With r2SCAN, we obtain for intermetallic ZrMoPd6 (space group P63/mmc) a unit cell volume (Z = 2) of 249.0 Å³ and a volume per atom of 15.56 Å³. Calculations on K2BrI (space group C2/m) with PET-OMAD-S+D3(BJ) (machine-learned potential) yield a unit cell volume of 579.5 Å³ and a number of formula units Z of 4. Calculations on zinc-blende CuCl (space group F-43m) with revTPSS yield a unit cell volume (8 atoms) of 156.1 Å³. Calculations on the sodium silver iron oxide Na3AgFe2O6 (space group P-3m1) with r2SCAN+U yield a unit cell volume (12 atoms) of 132.7 Å³. Calculations on EuGd2BeO5 (space group Pnma) with r2SCAN yield a unit cell volume of 435.6 Å³ and a number of atoms in the cell of 36. With HSE06, we obtain for Cs4ZnCd3As4 (space group I-42m) a unit cell volume of 758.7 Å³ and a number of formula units Z of 2. Calculations on the hafnium niobium nitride HfNbN2 (space group P4/mmm) with PBEsol yield a unit cell volume of 43.62 Å³, a number of formula units Z of 1 and a volume per atom of 10.91 Å³. Calculations on Ba5SrTiO8 (space group Immm) with HSE06 yield a unit cell volume (30 atoms) of 583.3 Å³.